{"formula": "Y2CoSnO6", "sg": "P21/m", "xc": "r²SCAN+U+rVV10", "volume of the unit cell [Å³]": 239.4, "number of atoms in the cell": 20}
{"formula": "Al6C3N2", "sg": "R-3m", "xc": "r2SCAN meta-GGA", "volume of the unit cell (hexagonal axes) [Å³]": 357.1, "number of formula units Z": 3}
{"formula": "Co2Ni3Si10", "sg": "I4/mmm", "xc": "SevenNet-l3i5 (machine-learned potential)", "volume of the unit cell [Å³]": 393.0, "number of formula units Z": 2}
{"formula": "MoCuAl", "sg": "Imma", "xc": "GGA-PBEsol", "volume of the unit cell [Å³]": 159.6, "number of formula units Z": 4, "volume per atom [Å³]": 13.30}
{"formula": "CuAlTe2", "sg": "I-42d", "xc": "rev-vdW-DF2", "volume of the unit cell (16 atoms) [Å³]": 442.9}
{"formula": "rock-salt ZrSe", "sg": "Fm-3m", "xc": "r2SCAN meta-GGA", "volume of the unit cell [Å³]": 164.0, "number of formula units Z": 4, "volume per atom [Å³]": 20.50}
{"formula": "chalcopyrite CuInSe2", "sg": "I-42d", "xc": "GGA-PBEsol", "volume of the unit cell [Å³]": 385.1, "number of formula units Z": 4}
{"formula": "cubic perovskite KCaF3", "xc": "GGA-PBEsol", "volume of the unit cell [Å³]": 85.90, "number of formula units Z": 1}
{"formula": "kotulskite (PdTe)", "sg": "P63/mmc", "xc": "GGA-PBEsol", "volume of the unit cell [Å³]": 84.04, "number of atoms in the cell": 4}
{"formula": "Y3PuGe3", "sg": "R3c", "xc": "r2SCAN meta-GGA", "volume of the unit cell (hexagonal axes) [Å³]": 1050, "number of atoms in the cell": 42, "volume per atom [Å³]": 24.99}
{"formula": "Na2TiO3", "sg": "Cmcm", "xc": "r2SCAN meta-GGA", "volume of the unit cell [Å³]": 304.8, "number of formula units Z": 4}
{"formula": "SnReF6", "sg": "R-3", "xc": "r2SCAN meta-GGA", "volume of the unit cell (hexagonal axes, Z = 3) [Å³]": 313.4}
{"formula": "Hf5ZrMnCd5", "sg": "Imm2", "xc": "r2SCAN meta-GGA", "volume of the unit cell [Å³]": 483.5, "number of atoms in the cell": 24}
{"formula": "Mg3Hg3Zn2O8", "sg": "P4mm", "xc": "HSE06 hybrid DFT", "volume of the unit cell (16 atoms) [Å³]": 188.5}
{"formula": "CeTi2O6", "sg": "P-31m", "xc": "MACE-MPA-0 (machine-learned potential)", "volume of the unit cell (Z = 1) [Å³]": 111.5}
{"formula": "Heusler TiFe2Ga", "xc": "r²SCAN-L", "volume of the unit cell [Å³]": 195.3, "number of atoms in the cell": 16}
{"formula": "ZrFe2B2", "sg": "I4/mmm", "xc": "r2SCAN meta-GGA", "volume of the unit cell [Å³]": 106.6, "number of atoms in the cell": 10}
{"formula": "KYbS2", "sg": "P63/mmc", "xc": "GGA-PBEsol", "volume of the unit cell (Z = 2) [Å³]": 193.1}
{"formula": "PdPt2Cl6", "sg": "C2/m", "xc": "r²SCAN+rVV10", "volume of the unit cell (18 atoms) [Å³]": 401.6, "volume per atom [Å³]": 22.31}
{"formula": "Dy6BiO12", "sg": "R-3", "xc": "r2SCAN meta-GGA", "volume of the unit cell (hexagonal axes) [Å³]": 792.3, "number of atoms in the cell": 57}
{"formula": "CoMoCu", "sg": "P4/nmm", "xc": "HSE06 hybrid DFT", "volume of the unit cell (6 atoms) [Å³]": 75.44}
{"formula": "PtZn8", "sg": "I4/mmm", "xc": "GGA-PBEsol", "volume of the unit cell (18 atoms) [Å³]": 249.2}
{"formula": "Zr6NiTe2", "sg": "P-62m", "xc": "r2SCAN meta-GGA", "volume of the unit cell (Z = 1) [Å³]": 191.3, "volume per atom [Å³]": 21.26}
{"formula": "Mg3SSeTe", "sg": "P3m1", "xc": "PET-OMAD-S+D3(BJ) (machine-learned potential)", "volume of the unit cell (Z = 1) [Å³]": 156.8}